Calculated properties

r²SCAN run on TlBSe₃ in Cc finished: mean phonon frequency (Tl) = 34 cm-1, mean phonon frequency (B) = 567 cm-1, mean phonon frequency (Se) = 148 cm-1
r²SCAN+rVV10 run on NaLi₂AsSe₄ in I4̄2m finished: hole mass (in the ab plane) = 1.7 m_e, hole mass (along c) = 1.3 m_e
GFN1-xTB (tight binding) run on ordered Ge₀.₆₂₅Si₀.₃₇₅ in R3m, uniaxial strain ∥ [112̄0]: +2.4% finished: lowest optical phonon at the zone centre (negative if imaginary) = 48.35 cm⁻¹
sX-LDA run on double perovskite Cs₂NaInBr₆ finished: computed band gap = 2.66 eV
MVS run on Al₂B₄N₅P in P1, S_N defect (site 2 of 3), 1-in-15 replacement finished: net spin moment of the cell = 0.995 μB, largest spin moment on one atom = 0.240 μB
DFT-LDA run on HfZrIr2Co2In2 in P-4m2, -0.8% biaxial strain in the (001) plane finished: magnetic moment = 0.19 μB/atom
r²SCAN+rVV10 run on niobium arsenide (103)/antimony(0001) finished: work of separation = 0.72 J/m², shortest distance across = 2.77 Å, contact potential = 0.66 eV
DD-RSH-CAM run on Ca₂PtSnO₆ in P2₁/c, La_Ca defect (remark: further charges may be stable) finished: transition level above valence band (+1/0) = 3.06 eV, transition level below conduction band (+1/0) = 0.64 eV